[r2SCAN] V5Ru3 in Cmmm: vanadium 3d density of states at the Fermi energy per eV per vanadium atom = 0.76, ruthenium 4d density of states at the Fermi energy per eV per ruthenium atom = 0.32
[r2SCAN] Sc4C2As in Cmcm: avg. Bader charge (Sc) = 1.61 e, avg. Bader charge (C) = -2.23 e, avg. Bader charge (As) = -1.89 e
[r²SCAN+rVV10] C6H4ClN3O5 in P21/c: 2p-projected electron count per C site in the occupied bands = 2.5, C 2p-band center vs. VBM (occupied states) = -5.18 eV, 1s-projected electron count per H site in the occupied bands = 0.7, H 1s-band center vs. VBM (occupied states) = -5.08 eV, 2p-projected electron count per O site in the occupied bands = 4.3, O 2p-band center vs. VBM (occupied states) = -3.54 eV
[r2SCAN] tetragonal barium tungstate: net magnetic moment μ = 0.00 μB/atom
[r²SCAN+rVV10] NaBaYCl6 in P-31c: volume = 30.4 Å³ per atom
[r²SCAN+rVV10] In(TeO3)Cl in P21/c, evaluated at temperature T = 300 K: frequency at which the normalised accumulated lattice thermal conductivity reaches 50% = 39 1/cm, frequency at which the normalised accumulated lattice thermal conductivity reaches 90% = 133 1/cm
[r²SCAN with HSE06 band edges] Sr3WO6 (tristrontium tungstate) in R-3, Cl atom occupying an O lattice site, Wyckoff site 18f, x = 0.03, y = 0.18, z = 0.41, optimal growth conditions for forming this defect (remark: further charges may be stable): energy of formation for net charge +1 with the electron chemical potential at the VBM = -2.10 eV, energy of formation for net charge 0 with the electron chemical potential at the VBM = 1.53 eV
[r2SCAN] double perovskite Gd2ZnTiO6, evaluated at temperature T = 600 K: lattice thermal conductivity κL in the a direction = 2.1 W/mK, κL,b = 1.9 W/mK, κ_lat (c axis) = 2.1 W/mK
[r2SCAN] DyNi2Ge2 in I4/mmm: NN Ni–Ge separation = 2.33 Å, NN Dy–Ge separation = 3.12 Å
[MACE-MPA-0 (machine-learned potential)] SrCu4Ag in R3m: volume = 17.6 Å³ per atom
[r²SCAN+rVV10] BaSb2 in P21/m: plasma frequency ωp = 0.81 eV, root-mean-square Fermi velocity = 3.26 ×10⁵ m/s, ρ·λ = 267 ×10⁻¹⁶ Ω m², lowest Drude plasma frequency = 0.58 eV, maximum plasma frequency = 0.97 eV, ρ0λ along the best axis = 209 ×10⁻¹⁶ Ω m²
[r2SCAN] GaO (gallium monoxide) in Immm, evaluated at temperature T = 300 K: upper cut-off frequency enclosing 50% of the integrated spectral thermal conductivity κ(ω) for 100 nm grains = 95 1/cm, upper cut-off frequency enclosing 90% of the integrated spectral thermal conductivity κ(ω) for 100 nm grains = 390 1/cm